Calculations on LaAu3Sc4O12 (#204) with r2SCAN yield a highest phonon frequency of 651 cm-1, a highest longitudinal phonon frequency at gamma of 651 cm-1, a mean phonon frequency of 347 cm-1, a Debye temperature of the mean phonon frequency of 666 K, a widest phonon gap of 29 cm-1 and a zero point energy of 64.6 meV/atom.
Calculations on NbP2 (#12) with r2SCAN (remark: may be too low, without LO-TO splitting) yield a highest phonon frequency of 462 cm-1.
With r2SCAN, we obtain for YNiGe2 (#63) a highest phonon frequency of 292 cm-1, a mean phonon frequency of 165 cm-1, a Debye temperature of the mean phonon frequency of 316 K, a widest phonon gap of 10 cm-1, a zero point energy of 30.7 meV/atom and an isochoric specific heat at 298 K of 0.321 J/(g K).
With r2SCAN, we obtain for Y3Sb5O12 (#217) a highest phonon frequency of 713 cm-1, a highest longitudinal phonon frequency at gamma of 702 cm-1, a mean phonon frequency of 313 cm-1, a Debye temperature of the mean phonon frequency of 601 K, a widest phonon gap of 17 cm-1 and a zero point energy of 58.2 meV/atom.
With r2SCAN, we obtain for δ′-Ti2N a highest phonon frequency of 634 cm-1, a mean phonon frequency of 363 cm-1, a Debye temperature of the mean phonon frequency of 697 K, a widest phonon gap of 174 cm-1, a zero point energy of 67.5 meV/atom and an isochoric specific heat at 298 K of 0.520 J/(g K).
Calculations on Zn2AlCr3S8 (#166) with r2SCAN yield a highest phonon frequency of 420 cm-1, a highest longitudinal phonon frequency at gamma of 411 cm-1, a mean phonon frequency of 254 cm-1, a Debye temperature of the mean phonon frequency of 486 K, a widest phonon gap of 0 cm-1 and a zero point energy of 47.2 meV/atom.
Calculations on α-Na2Si2O5 with r2SCAN yield a highest phonon frequency of 1245 cm-1, a mean phonon frequency of 458 cm-1, a Debye temperature of the mean phonon frequency of 878 K, a widest phonon gap of 177 cm-1, a zero point energy of 85.2 meV/atom and an isochoric specific heat at 298 K of 0.841 J/(g K).
With r2SCAN, we obtain for BaAg2MnS4 (I222) a highest phonon frequency of 359 cm-1, a mean phonon frequency of 153 cm-1, a Debye temperature of the mean phonon frequency of 293 K, a widest phonon gap of 40 cm-1, a zero point energy of 28.4 meV/atom and an isochoric specific heat at 298 K of 0.350 J/(g K).
With r2SCAN+rVV10, we obtain for Ag2MgSnTe4 (I-42m) a highest phonon frequency of 260 cm-1, a highest longitudinal phonon frequency at gamma of 260 cm-1, a mean phonon frequency of 115 cm-1, a Debye temperature of the mean phonon frequency of 220 K, a widest phonon gap of 43 cm-1 and a zero point energy of 21.3 meV/atom.
Calculations on TiMoC2 (#160) with r2SCAN yield a highest phonon frequency of 739 cm-1, a mean phonon frequency of 452 cm-1, a Debye temperature of the mean phonon frequency of 867 K, a widest phonon gap of 92 cm-1, a zero point energy of 84.0 meV/atom and an isochoric specific heat at 298 K of 0.402 J/(g K).
With r2SCAN, we obtain for Ho6Zn23 (#225) a highest phonon frequency of 234 cm-1, a mean phonon frequency of 132 cm-1, a Debye temperature of the mean phonon frequency of 252 K, a widest phonon gap of 0 cm-1, a zero point energy of 24.5 meV/atom and an isochoric specific heat at 298 K of 0.280 J/(g K).
Calculations on HfSiO4 (I41/amd) with r2SCAN yield a highest phonon frequency of 1119 cm-1, a highest longitudinal phonon frequency at gamma of 1110 cm-1, a mean phonon frequency of 474 cm-1, a Debye temperature of the mean phonon frequency of 909 K, a widest phonon gap of 195 cm-1 and a zero point energy of 88.2 meV/atom.
With r2SCAN, we obtain for ZrTa2N (P4/nmm) a highest phonon frequency of 560 cm-1, a mean phonon frequency of 233 cm-1, a Debye temperature of the mean phonon frequency of 446 K, a widest phonon gap of 206 cm-1, a zero point energy of 43.3 meV/atom and an isochoric specific heat at 298 K of 0.187 J/(g K).
Calculations on LiUO2(AsO4)·4H2O (#85) with r2SCAN+rVV10 yield a highest phonon frequency of 3541 cm-1, a mean phonon frequency of 881 cm-1, a Debye temperature of the mean phonon frequency of 1691 K, a widest phonon gap of 1668 cm-1, a zero point energy of 163.9 meV/atom and an isochoric specific heat at 298 K of 0.616 J/(g K).
With r2SCAN, we obtain for TbFe2B2 (I4/mmm) a highest phonon frequency of 572 cm-1, a mean phonon frequency of 309 cm-1, a Debye temperature of the mean phonon frequency of 593 K, a widest phonon gap of 22 cm-1, a zero point energy of 57.5 meV/atom and an isochoric specific heat at 298 K of 0.346 J/(g K).
With r2SCAN, we obtain for AgFeS2 (#122) a highest phonon frequency of 395 cm-1, a highest longitudinal phonon frequency at gamma of 395 cm-1, a mean phonon frequency of 190 cm-1, a Debye temperature of the mean phonon frequency of 365 K, a widest phonon gap of 33 cm-1 and a zero point energy of 35.4 meV/atom.